PdPtNi3GeSi3 [Pm]
functional: r2SCAN
volume of the conventional unit cell (Z = 1): 116.9 Å³
volume per atom: 12.99 Å³

carbonyl sulfide [R3m]
functional: r²SCAN+rVV10
volume of the unit cell (hexagonal axes): 178.1 Å³
number of atoms in the cell: 9

In2AsP3O12 [P63]
functional: PBE0
conventional cell volume (Z = 2): 487.1 Å³

Tm2RuCo2Si5 [Ibam]
functional: PBE
unit cell volume (Z = 4): 605.2 Å³

V8CrW3 [C2/m]
functional: MACE-MPA-0 (machine-learned potential)
unit cell volume: 338.6 Å³
number of atoms in the cell: 24

B7NSb6 [R3]
functional: r2SCAN
cell volume (hexagonal axes, 42 atoms): 666.2 Å³

Ti4NiGaC2 [P-6m2]
functional: LDA
cell volume V: 98.33 Å³
number of atoms in the cell: 8

orthorhombic dicobalt silicide
functional: revPBE+D3
unit cell volume (12 atoms): 121.4 Å³

IrNi3Cu3 [I4mm]
functional: MACE-MPA-0 (machine-learned potential)
volume of the unit cell (14 atoms): 167.7 Å³

wurtzite indium nitride
functional: PBE
conventional cell volume (4 atoms): 64.26 Å³

Ge2C [I4/mmm]
functional: optB88-vdW
unit cell volume: 98.47 Å³
number of atoms in the cell: 6

InHgBi2As2 [Pm]
functional: optPBE-vdW
conventional cell volume: 176.9 Å³
number of formula units Z: 1

AgSnSb [F-43m]
functional: PET-OMat-S (machine-learned potential)
cell volume (12 atoms): 322.4 Å³

L12 Pd3Sn
functional: LAK
volume of the conventional unit cell: 69.16 Å³
number of formula units Z: 1

silicon carbide [Imm2]
functional: PBE
unit cell volume (Z = 6): 129.1 Å³
volume per atom: 10.76 Å³

MnAl [Pm-3m]
functional: LDA
volume of the conventional unit cell: 24.02 Å³
number of atoms in the cell: 2